Simulation summary

compound & symmetry & theory & DOS(E$_{F}$) [per eV per atom] \\
\hline
Fe$_{4}$Ni$_{15}$As & P4/mmm, no. 123 & DFT (r2SCAN) & 0.63 \\
MnB & I41/amd & DFT (r2SCAN) & 0.29 \\
BaIrB & Cmce, no. 64 & DFT (r2SCAN) & 0.34 \\
TlCoTc2O8 & C2/m & r²SCAN+U & 0.24 \\
MnPd$_{4}$ & I4/m, no. 87 & DFT (r2SCAN) & 0.97 \\
RbPu3O9 & P-1 & r²SCAN+U & 0.064 \\
ZnGa$_{12}$Al$_{6}$ & R-3, no. 148 & DFT (r2SCAN) & 0.39 \\
GdAg$_{2}$Zn$_{3}$ & P6/mmm, no. 191 & DFT (r2SCAN) & 0.44 \\
MnNiRh$_{2}$ & I-4m2, no. 119 & DFT (r2SCAN) & 0.96 \\
CoNi$_{4}$Ir & P-1, no. 2 & DFT (r2SCAN) & 0.82 \\
Ba$_{3}$PdAs$_{4}$ & Immm, no. 71 & r²SCAN+rVV10 & 0.22 \\
Mg$_{2}$NiCuGa$_{4}$ & Amm2, no. 38 & DFT (r2SCAN) & 0.25 \\
Y$_{7}$Ru$_{2}$Se$_{2}$ & Imm2, no. 44 & DFT (r2SCAN) & 0.54 \\
CaYAgAu & F-43m & DFT (r2SCAN) & 0.68 \\
Sc$_{5}$Re$_{8}$Si$_{12}$ & Amm2, no. 38 & DFT (r2SCAN) & 0.22 \\
La$_{5}$Co$_{2}$Te & I4/mcm, no. 140 & DFT (r2SCAN) & 0.82 \\